Within r2SCAN with HSE06 band edges, Mo on Sn's site in rutile SnO2 (space group P42/mnm) (in the growth that favours it most) (remark: further charges may be stable) is found to have a defect formation energy E^f for a mid-gap Fermi level of -0.94 eV.

Within PBEsol, MgCdZn3S5 (space group No. 160) (uniaxial strain ε = -1% along [1-100]) is found to have an average volume per atom of 20.8 Å^3/atom.

zincblende CoN (uniaxial strain ε = -4.5% along [110]) was studied in HSE06, where its theoretical energy gap equals 0.00 eV.

Within r2SCAN+rVV10, HoBiI6 (space group No. 5) is found to have an effective hole mass for density of states calculations of 4.2 m₀, a 300 K effective density of valence-band states NV of 2.1e+20 per cm³ and a valence-band separation Ev1 − Ev2 of 0.02 eV.